Computed values

Calculations on PuCeO5 (C2/c) with DFT-r2SCAN yield a sizes of spin moments (with spin-orbit coupling, Pu) of 1.62 μB and a net spin moment (with spin-orbit coupling) of 1.86 μB per formula unit.
With DFT-r2SCAN, we obtain for NpCdLi2F8 (I-4) a sizes of spin moments (with spin-orbit coupling, Np) of 2.49 μB and a net spin moment (with spin-orbit coupling) of 2.87 μB per formula unit.
Calculations on double perovskite ReMnSr2O6 with DFT-r2SCAN yield a sizes of spin moments (with spin-orbit coupling, Mn) of 3.87 μB, a sizes of spin moments (with spin-orbit coupling, Re) of 0.38 μB and a net spin moment (with spin-orbit coupling) of 3.69 μB per formula unit.
Calculations on NaPuO3 (Pnma) with r²SCAN+U yield a sizes of spin moments (with spin-orbit coupling, Pu) of 2.59 μB and a net spin moment (with spin-orbit coupling) of 2.84 μB per formula unit.
With r²SCAN+U+rVV10, we obtain for KCuAuBr6 (P1) a sizes of spin moments (with spin-orbit coupling, Cu) of 0.46 μB.
Calculations on Pa4NiO10 (P-1) with r²SCAN+U yield a sizes of spin moments (with spin-orbit coupling, Ni) of 1.28 μB, a sizes of spin moments (with spin-orbit coupling, Pa) of 0.17 μB and a net spin moment (with spin-orbit coupling) of 0.51 μB per formula unit.
With r²SCAN+rVV10, we obtain for PaY2K2Se6 (C2/m) a sizes of spin moments (with spin-orbit coupling, Pa) of 0.88 μB and a net spin moment (with spin-orbit coupling) of 0.93 μB per formula unit.
With DFT-r2SCAN, we obtain for ReTlNaF6 (P-31c) a sizes of spin moments (with spin-orbit coupling, Re) of 1.45 μB.
With DFT-r2SCAN, we obtain for AcCu3Rb2F12 (R-3m) a sizes of spin moments (with spin-orbit coupling, Cu) of 0.95 μB and a net spin moment (with spin-orbit coupling) of 3.99 μB per formula unit.
Calculations on FeZnAc2O6 (C2/m) with r²SCAN+U yield a sizes of spin moments (with spin-orbit coupling, Fe) of 3.59 μB and a net spin moment (with spin-orbit coupling) of 4.00 μB per formula unit.
Calculations on PaLa3Rb4Te8 (R-3m) with r²SCAN+rVV10 yield a sizes of spin moments (with spin-orbit coupling, Pa) of 1.35 μB.
Calculations on PuThNa2Te4 (P2/m) with r²SCAN+rVV10 yield a sizes of spin moments (with spin-orbit coupling, Pu) of 5.10 μB and a net spin moment (with spin-orbit coupling) of 5.77 μB per formula unit.
With DFT-r2SCAN, we obtain for Rh8Sn (I4/mmm) a sizes of spin moments (with spin-orbit coupling, Rh) of 0.35 μB and a net spin moment (with spin-orbit coupling) of 2.71 μB per formula unit.
Calculations on CsMnInI4 (P21/m) with r²SCAN+U+rVV10 yield a sizes of spin moments (with spin-orbit coupling, Mn) of 4.48 μB.
Calculations on NpCdBa2O6 (P21/c) with r²SCAN+U yield a sizes of spin moments (with spin-orbit coupling, Np) of 0.98 μB.
Calculations on BaCa2EuSb2O (I4mm) with r²SCAN+rVV10 yield a sizes of spin moments (with spin-orbit coupling, Eu) of 6.67 μB and a net spin moment (with spin-orbit coupling) of 6.96 μB per formula unit.